{"compound": "ZnAgAu2", "space_group": "R-3m", "system": "on the lattice of Au2AgAl", "method": "DFT-LDA", "density of electronic states g(E) within roughly 0.2 eV on either side of the Fermi level [states/eV per atom]": 0.284, "mean Fermi speed [10⁵ m/s]": 10.52}
{"compound": "TiNiAs", "space_group": "Pnma", "system": "(100) surface, 12.3 Å film", "method": "MS1", "density of electronic states g(E) within roughly 0.2 eV on either side of the Fermi level [states/eV per atom]": 0.647}
{"compound": "inverse Heusler CoFe2Ge", "method": "WC", "density of electronic states g(E) within roughly 0.2 eV on either side of the Fermi level [states/eV per atom]": 0.453, "mean Fermi speed [10⁵ m/s]": 3.926, "spin polarisation near the Fermi level [%]": 35.58, "maximum local spin moment [Bohr magnetons]": 2.628}
{"compound": "RhSrBaGe", "space_group": "R3m", "method": "SG4", "density of electronic states g(E) within roughly 0.2 eV on either side of the Fermi level [states/eV per atom]": 1.069}
{"compound": "Al3BN3Sb", "space_group": "P3m1", "method": "AM05", "density of electronic states g(E) within roughly 0.2 eV on either side of the Fermi level [states/eV per atom]": 0.131}
{"compound": "GaZnTiMg", "space_group": "Pmmm", "method": "GGA-PBEsol", "density of electronic states g(E) within roughly 0.2 eV on either side of the Fermi level [states/eV per atom]": 0.457, "mean Fermi speed [10⁵ m/s]": 4.333, "modulus of rigidity (Hill average) [GPa]": 61.84, "Young's modulus E in the Hill approximation [GPa]": 152.1, "Voigt-Reuss-Hill Poisson ratio ν_VRH": 0.230, "polycrystalline longitudinal sound velocity [km s⁻¹]": 5.681}
{"compound": "Hf7Te", "space_group": "Fm-3m", "method": "GGA-PBEsol", "density of electronic states g(E) within roughly 0.2 eV on either side of the Fermi level [states/eV per atom]": 1.120, "modulus of rigidity (Hill average) [GPa]": 50.61, "Young's modulus E in the Hill approximation [GPa]": 132.4, "elastic tensor component C11 [GPa]": 153.3, "elastic tensor component C12 [GPa]": 96.15, "elastic tensor component C44 [GPa]": 74.22}
{"compound": "HgKCsF6", "space_group": "P3m1", "method": "GGA-PBEsol", "remark": "doubtful: the average over energy may be far from the value at the Fermi level itself, and can even change the other way", "density of electronic states g(E) within roughly 0.2 eV on either side of the Fermi level [states/eV per atom]": 0.984}
{"compound": "Sc2AuO2", "space_group": "I4/mmm", "method": "OFR2", "density of electronic states g(E) within roughly 0.2 eV on either side of the Fermi level [states/eV per atom]": 0.163}
{"compound": "Ni2PdPtMn4", "space_group": "Cmmm", "system": "at 10 GPa", "method": "MVS", "density of electronic states g(E) within roughly 0.2 eV on either side of the Fermi level [states/eV per atom]": 0.413, "spin polarisation near the Fermi level [%]": -32.72, "maximum local spin moment [Bohr magnetons]": 3.609}
{"compound": "YSc2Ba", "space_group": "P4/mmm", "method": "HSE03", "density of electronic states g(E) within roughly 0.2 eV on either side of the Fermi level [states/eV per atom]": 1.663, "mean Fermi speed [10⁵ m/s]": 1.882}
{"compound": "Ga8PtCo", "space_group": "Cmmm", "method": "N12", "density of electronic states g(E) within roughly 0.2 eV on either side of the Fermi level [states/eV per atom]": 0.492}
{"compound": "Zn4AgAu3 (11-20)", "space_group": "R-3m", "system": "6.6 Å film", "method": "WC", "density of electronic states g(E) within roughly 0.2 eV on either side of the Fermi level [states/eV per atom]": 0.285}
{"compound": "SrMg2ZnGa", "space_group": "I4mm", "method": "GGA-PBEsol", "density of electronic states g(E) within roughly 0.2 eV on either side of the Fermi level [states/eV per atom]": 0.650, "elastic tensor component C11 [GPa]": 35.65, "elastic tensor component C12 [GPa]": 50.37, "elastic tensor component C13 [GPa]": 37.56, "elastic tensor component C33 [GPa]": 55.52, "elastic tensor component C44 [GPa]": 28.71}
{"compound": "Bi4Ag2Au", "space_group": "C2/m", "method": "r²SCAN", "density of electronic states g(E) within roughly 0.2 eV on either side of the Fermi level [states/eV per atom]": 0.397, "modulus of rigidity (Hill average) [GPa]": 10.01, "Young's modulus E in the Hill approximation [GPa]": 28.45, "Voigt-Reuss-Hill Poisson ratio ν_VRH": 0.421, "polycrystalline longitudinal sound velocity [km s⁻¹]": 2.563, "transverse acoustic velocity vT in polycrystalline form [km s⁻¹]": 0.947}
{"compound": "TaNbSi3C5", "space_group": "P3m1", "system": "at 3 GPa", "method": "HISS+SOC", "remark": "doubtful: the average over energy may be far from the value at the Fermi level itself, and can even change the other way", "density of electronic states g(E) within roughly 0.2 eV on either side of the Fermi level [states/eV per atom]": 0.235}